Computed values

Within DFT (r2SCAN), Ti$_2$AuAl$_2$ in P4/mbm is found to have a ρλ along the worst axis of 50.0 ×10⁻¹⁶ Ω m².